Computed values

Compound, Space group, Theory, Remark, Result
Sr3Cu2O5, Immm, MACE-MPA-0 (machine-learned potential), -, unit-cell volume 287.9 Å³; number of formula units Z 2
Al2BiSbO8, Immm, vdW-DF-C09, -, unit-cell volume (24 atoms) 267.3 Å³
BaPdIn, P-6m2, r2SCAN+rVV10, -, unit-cell volume (Z = 1) 89.46 Å³
InPOTeSe2, P1, SevenNet-l3i5 (machine-learned potential), -, unit-cell volume (6 atoms) 177.8 Å³
MgLuNO, P4/mmm, hybrid DFT (HSE06), -, unit-cell volume (Z = 1) 47.92 Å³; volume per atom 11.98 Å³
LiCoSe, P4/nmm, r2SCAN+rVV10, -, unit-cell volume (6 atoms) 88.80 Å³
ordered In0.5Ga0.5S, Pnma, r2SCAN+rVV10, -, unit-cell volume 379.4 Å³; number of atoms in the cell 16
Zn2HfO4, Cmmm, MACE-MPA-0 (machine-learned potential), -, unit-cell volume (Z = 2) 171.6 Å³
Hf3Zr3VBi2, P-62m, DFT (PBEsol), -, unit-cell volume 195.5 Å³; number of formula units Z 1
hcp gold, P63/mmc, EAM (force field), -, unit-cell volume (2 atoms) 33.94 Å³
LiV2O5, Pmmn, DFT (PBEsol), -, unit-cell volume (Z = 2) 183.6 Å³
Ca2(PO4)Br, Pbcm, DFT (r2SCAN), -, unit-cell volume (Z = 4) 474.2 Å³
Zn2SnAs2, P-3m1, DFT (r2SCAN), -, unit-cell volume (Z = 1) 106.6 Å³
Ti4TaSi3, I4/mcm, DFT (PBE), -, unit-cell volume 499.5 Å³; number of formula units Z 4; volume per atom 15.61 Å³
La12PdBi6Se5, C2/m, r2SCAN+rVV10, -, unit-cell volume 1541 Å³; number of atoms in the cell 48; volume per atom 32.11 Å³
tungsten triselenide, P4/nmm, PET-OMAD-S (machine-learned potential), doubtful: it relaxed to a cell whose proportions differ from the given one's by over 8%, unit-cell volume 258.9 Å³; number of atoms in the cell 8; volume per atom 32.36 Å³